CrNa₂ScSe₄ (space group P2/m), S_Se defect (next to 1 Cr, 3 Na and 2 Sc), 1 in 16 by r2SCAN+rVV10 => net spin moment of the cell 12 μB, largest spin moment on one atom 3.067 μB
interface of β-(Al0.75In0.25)2O3 with β-AlGaO3 (substrate: β-(Al0.75In0.25)2O3(001)) by a dielectric-dependent hybrid + SOC => electron barrier from the first layer into the second 0.077 eV, calculated first layer's gap 6.105 eV, calculated second layer's gap 6.037 eV
Ca(OH)₂/PdSe₂ heterobilayer by r2SCAN+rVV10 with HSE06 band edges (remark: this method failed a lab check: barrier for holes) => hole barrier from the lower sheet into the upper 0.235 eV
MgO₃Si (space group Pbca), Hᵢ defect, in the growth that favours it most by r2SCAN with HSE06 band edges => formation energy with Fermi level at valence band top (charge +1) -1.99 eV, formation energy with Fermi level at valence band top (charge -1) 7.10 eV
BrCrO₄Tl (space group C2/m) by r2SCAN => formation energy -1.28 eV per atom
CdGaRh₈Sc₄Zn₂ (space group I4/mmm) by PET-MAD-S 1.6 (machine-learned potential) => transverse speed of sound in a polycrystal 2.886 km/s, elastic Debye temperature 387.8 K
TiPd3 (space group Pmmn), -1.5% biaxial strain in the (001) plane by PBEsol (remark: doubtful: the average over energy may be far from the value at the Fermi level itself, and can even change the other way) => density of states within about 0.2 eV of the Fermi level 0.454 states/eV per atom
LiNb₂O₄ (space group Pnnm) by r2SCAN => density 5.44 g/cm³, energy above competing phases 103 meV/atom, cohesive energy 6.27 eV/atom, states at Fermi level 0.46 per eV per atom
Hf2Ir2Co2InPb (space group P-4m2) by PET-OMat-S (machine-learned potential) => shear modulus (Hill average) 49.62 GPa, Young's modulus (Hill average) 132.9 GPa, elastic constant C11 237.2 GPa, elastic constant C12 103.1 GPa, elastic constant C13 105.1 GPa, elastic constant C33 159.2 GPa
GeO₆Si₂ (space group C2/c), at 300 K by r2SCAN => isochoric heat capacity 1.86 MJ/(m³ K)
CrO₆S (space group P4/mmm) by PBEsol (remark: doubtful) => volume 10.5 Å³ per atom
O₇Sc₃Ta (space group C222₁), p-type conduction by HSE06 + SOC => Seebeck coefficient at 600 K (doping 1e+18 per cm³) 738 μV/K, Seebeck coefficient at 600 K (doping 1e+19 per cm³) 540 μV/K, Seebeck coefficient at 600 K (doping 1e+20 per cm³) 343 μV/K, Seebeck coefficient at 600 K (doping 1e+21 per cm³) 153 μV/K
Ti4RuS8 (space group C2/m) by HSE06 => calculated band gap 0.00 eV
C₁₆H₆O₈Pb₂ (space group C2/m), electrons in the conduction band by r2SCAN + SOC => highest power factor over relaxation time (300 K) 7.1 ×10¹⁰ W/(m K² s), highest power factor over relaxation time (600 K) 15 ×10¹⁰ W/(m K² s), highest power factor over relaxation time (900 K) 19 ×10¹⁰ W/(m K² s)
Al₃MoRu₄ (space group I4/mmm), V_Mo⁰ defect, 32-atom cell, from the pure elements by r2SCAN+SOC (remark: doubtful) => formation energy 4.06 eV
BiInSe₂ (space group R3m) by r2SCAN+rVV10 shifted to the HSE06 gap => calculated onset above band gap 0.00 eV, onset of direct absorption at 10 per μm 1.47 eV, direct absorption at 589 nm 59 per μm, efficiency of an ideal solar cell 0.5 μm thick by direct absorption 18.4 %
aeschynite-type CrO₆WY by r2SCAN+U => elastic constant (C44) 96.7 GPa, elastic constant (C55) 74.4 GPa, elastic constant (C66) 115 GPa
zirconium-calcium-titanium-phosphorus metallic glass (51 at.% Zr, 28 at.% Ca, 16 at.% Ti and 5 at.% P) by r2SCAN (remark: a learned potential made the glass; the alloy has partly unmixed; not converged) => thermopower at 300 K 0.0 μV/K
O₄PaRb₂ (space group I4/mmm) by r2SCAN => site moments (Pa) 0.11 μB
ordered Ga₀.₅Al₀.₅Sb (space group R3m), Ga_Al defect, in the growth that favours it most by r2SCAN+rVV10 with HSE06 band edges => formation energy with Fermi level at valence band top (charge 0) -0.03 eV
BaLa₃Ni₂O₈ (space group Amm2) by HSE06 => sizes of the largest moments within atomic spheres (Ni) 1.60 μB, sizes of the largest moments within atomic spheres (O) 0.10 μB
BaGeS₂ (space group Pmc2₁) by r2SCAN+rVV10 => field gradient Vzz (Ba) -6.87 ×10²¹ V/m², field gradient's asymmetry (Ba) 0.14, quadrupole coupling size (Ba) 39.2 MHz, highest NQR line (Ba) 19.7 MHz, field gradient Vzz (Ge) -16.7 ×10²¹ V/m², field gradient's asymmetry (Ge) 0.09
LiPRh (space group P4/nmm) by r2SCAN => mean Bader basin volume (Li) 3.7 Å³, mean Bader basin volume (Rh) 17.2 Å³, mean Bader basin volume (P) 24.0 Å³
Ti2ZnN (space group C2/m) by r2SCAN => shear modulus 101 GPa, Young's modulus 248 GPa